Computed values

r2SCAN meta-GGA run on PtTa18Ge11 in #5 finished: unit cell volume (60 atoms) = 992.4 Å³
r2SCAN meta-GGA run on BiSnCa6N2 in #225 finished: unit cell volume = 931.2 Å³, number of formula units Z = 4
SevenNet-0 (machine-learned potential) run on Ti2SnSrO6 in #123 finished: unit cell volume = 123.1 Å³, number of atoms in the cell = 10
PET-OMAD-S (machine-learned potential) run on Ag2LaSi2 in P4/mmm finished: unit cell volume (5 atoms) = 95.27 Å³
r2SCAN meta-GGA run on GaCuMg in #38 finished: unit cell volume (Z = 8) = 370.8 Å³
r2SCAN meta-GGA run on Sb2S3O12 in #167 finished: unit cell volume (hexagonal axes) = 1513 Å³, number of formula units Z = 6
PET-OMat-S (machine-learned potential) run on IrTiSi4 in #166 finished: unit cell volume (hexagonal axes) = 286.1 Å³, number of formula units Z = 3
DFT (PBEsol) run on CaSrRbO6I in #146 finished: unit cell volume (hexagonal axes, 30 atoms) = 481.3 Å³
MACE-MPA-0 (machine-learned potential) run on CSi2O6 in #5 finished: unit cell volume = 193.0 Å³, number of atoms in the cell = 18, volume per atom = 10.72 Å³
DFT (PBEsol) run on SnZr2GeO8 in #121 finished: unit cell volume = 261.2 Å³, number of formula units Z = 2
r²SCAN+rVV10 run on MgNa2Cl4 in #55 finished: unit cell volume (Z = 2) = 303.9 Å³
HSE06 hybrid DFT run on Tc2OsSr2KO9 in #139 finished: unit cell volume = 729.0 Å³, number of formula units Z = 4
PET-OMAD-S (machine-learned potential) run on Hf6CN5 in #12 finished: unit cell volume = 276.2 Å³, number of formula units Z = 2, volume per atom = 11.51 Å³
HSE06 hybrid DFT run on GdLaON in P2/m finished: unit cell volume = 129.4 Å³, number of formula units Z = 2
DFT (PBE) run on CuNi2Co in #187 finished: unit cell volume (Z = 1) = 44.59 Å³, volume per atom = 11.15 Å³
SevenNet-0 (machine-learned potential) run on AgNaSe in #67 (remark: doubtful: it relaxed to a cell whose proportions differ from the given one's by over 8%) finished: unit cell volume (12 atoms) = 340.9 Å³
r2SCAN meta-GGA run on In3CuRh2Y3 in #189 finished: unit cell volume = 188.5 Å³, number of atoms in the cell = 9
r²SCAN+rVV10 run on TiPaRb2Te6 in #225 finished: unit cell volume = 1449 Å³, number of atoms in the cell = 40
r²SCAN+rVV10 run on Li2GeSe3 in #14 finished: unit cell volume (24 atoms) = 574.6 Å³
DFT (PBE) run on Sn2NiPdAg4 in #6 finished: unit cell volume = 143.7 Å³, number of formula units Z = 1, volume per atom = 17.96 Å³
DFT (PBEsol) run on HgCd5Se4Te2 in #156 finished: unit cell volume (Z = 1) = 363.8 Å³
rMS-RPBEl run on Zn3InMgCa in #139 finished: unit cell volume = 501.1 Å³, number of atoms in the cell = 24
SevenNet-0+D3(BJ) (machine-learned potential) run on SrLa2S2F4 in I4/mmm finished: unit cell volume (18 atoms) = 321.7 Å³
PBE+D3(BJ) run on AlB7N8 in #44 finished: unit cell volume (Z = 2) = 303.5 Å³
r2SCAN meta-GGA run on PaAgNa2S4 in #10 finished: unit cell volume = 176.6 Å³, number of atoms in the cell = 8
PET-MAD-S 1.6 (machine-learned potential) run on Pt4Ta in #87 finished: unit cell volume (Z = 2) = 156.5 Å³
DFT (PBEsol) run on Al3BNP3 in #38 finished: unit cell volume (16 atoms) = 246.5 Å³
r²SCAN+rVV10 run on La3Y2Se6 in R-3m finished: unit cell volume (hexagonal axes, Z = 3) = 932.9 Å³
r2SCAN meta-GGA run on Al3ZnMg2 in #166 finished: unit cell volume (hexagonal axes) = 321.5 Å³, number of formula units Z = 3
HSE06 hybrid DFT run on gittinsite (ZrCaSi2O7) finished: unit cell volume (22 atoms) = 273.2 Å³
MACE-MPA-0 (machine-learned potential) run on ZnHgSSe in Cc finished: unit cell volume (16 atoms) = 401.4 Å³, volume per atom = 25.09 Å³
EAM (force field) run on Mo2W5 in #69 finished: unit cell volume = 442.7 Å³, number of formula units Z = 4